Simulation summary

Formula	Symmetry	System	Method	Remark	Result
O₈Ru₃V	Immm	-	r²SCAN	-	volume per atom 10.3 Å³/atom
Sc6Pd5Ge	Immm	-	r²SCAN	-	reflectivity for light of wavelength 450 nm 27 %; reflectivity for light of wavelength 550 nm 36 %; reflectivity for light of wavelength 633 nm 52 %; reflectivity for light of wavelength 650 nm 55 %
AlGe₂LaPt	I4mm	-	PBEsol	-	electronic density of states near the Fermi level (within about 0.2 eV) 0.379 states/eV per atom; Voigt–Reuss–Hill shear modulus 43.12 GPa; Young's modulus (Voigt–Reuss–Hill average) 114.1 GPa; c11 158.5 GPa; c12 70.78 GPa; c13 85.75 GPa
BaO₁₁V₆	Cmcm	-	r2SCAN+U	-	volume per atom 10.9 Å³/atom
Ga₃Hf₂Ni	Cm	-	r²SCAN	-	crystal density 10.73 g/cm³; E_hull (compound itself excluded from the hull) 27 meV/atom; crystal binding energy relative to isolated atoms 4.88 eV per atom; density of states at the Fermi energy 0.40 per eV per atom
Br₃ClH₂Np₂	P3m1	-	r2SCAN+rVV10	-	CBM effective mass 29.00 mₑ
F₁₆H₄MnSb₂	P-1	-	r2SCAN+U+rVV10	-	Sb quadrupolar coupling magnitude 131 MHz; highest nuclear quadrupole resonance frequency of antimony 36.8 MHz
CuGe₄K₃	Pmmn	-	r²SCAN	-	hull distance 0.0 meV/atom; crystal binding energy relative to isolated atoms 2.99 eV per atom; crystal density 3.35 g/cm³
AsSbSnZn(110) surface	Cc	-	r2SCAN+rVV10	may be polar	surface formation energy 0.73 J m-2
GaMo₃S₈V	R3m	-	r²SCAN	-	energy separation between the spin-up and spin-down valence band maxima 0.40 eV; spin splitting between the conduction band edges 0.62 eV
Ag₂In₃La₃Pd	P-62m	-	r²SCAN	-	resistivity–mean free path product along the worst axis 30.3 ×10⁻¹⁶ Ω m²
BaGeO₆Te	P312	N incorporated on the O sublattice, under the most favorable growth conditions for the defect	r2SCAN with HSE06 band edges	-	formation energy in the +1 charge state with the Fermi level at the valence band maximum 2.85 eV; formation energy in the 0 charge state with the Fermi level at the valence band maximum 4.25 eV; formation energy in the -1 charge state with the Fermi level at the valence band maximum 7.23 eV
BaHgSe₂	Pmc2₁	vacancy on the Hg sublattice, 2b site (0.5, 0.14, 0.51)	r2SCAN+rVV10 with HSE06 band edges	-	zero-phonon transition energy for electron capture by the q = -1 defect 0.79 eV; Franck-Condon shift dFC for capture of an electron by a center of charge -1 0.51 eV; ⟨ħω⟩ (e⁻ capture, initial q = -1) 14 meV; S (Huang–Rhys, lower bound) for e⁻ capture at q = -1 36.9; classical barrier height Eb for radiationless electron capture at defect charge -1 0.04 eV
Pm-3m FeCo(110) on R-3m Cs2O(0001)	-	-	r2SCAN+rVV10	-	shortest interfacial contact distance 3.54 angstrom; interfacial dipole energy 3.29 eV
iron tetraboride/β-Ga₂O₃ (100) metal-semiconductor junction	-	-	r2SCAN with HSE06 band edges	this method failed its lab check	n-type SBH 0.26 eV; p-type SBH 3.92 eV
As₁₅Ge₁₂Se₆₃Te₁₀ glass	-	-	r2SCAN+rVV10	a learned potential made the glass	mass per unit volume 4.387 g/cm³; E 14.708 GPa; average number of nearest neighbors per atom 2.400; mean bond length ⟨d⟩ 2.431 angstrom; formation energy relative to the pure elements -0.070 eV per atom
Li2TlCuCl4	Cmcm	-	r²SCAN	-	CBM effective mass 0.90 mₑ
tilasite (AsCaFMgO₄)	-	temperature: 300 K	r²SCAN	-	force from third-order IFCs as % of that from second-order IFCs at classical thermal displacements 16; percentage contribution of four-phonon processes to the scattering of heat-carrying phonons 16; percentage of κ_lat carried by phonon coherences 24
Ag₂CaTe₂	P-3m1	-	r2SCAN+rVV10 shifted to the HSE06 gap	-	calculated blueshift of the absorption onset from the bandgap 0.13 eV; photon energy hν at the 10 per micron onset of direct absorption 2.93 eV; α at 589 nm (direct transitions only) 2.9 per μm; ideal PCE at 0.5 μm absorber thickness (direct transitions only) 23.0 %
CHfNNb	R3m	-	HSE06	-	formation energy -1.20 eV per atom
CV₂(100) surface	Pnma	V-terminated, with C beneath	r²SCAN	-	surface formation energy 3.66 J m-2
OPSmZn	R-3m	-	HSE06	4f levels left out	calculated band gap 2.03 eV
Au₃Rb₃Sb₂(01-12) surface	R-3m	terminated by half a plane of RbAu, with Rb beneath, from the bulk band edges	r2SCAN+rVV10	-	surface ionization potential 2.94 eV
LiPuIr	P4/nmm	-	r²SCAN	-	electric field gradient Vzz at Li -0.04 ×10²¹ V/m²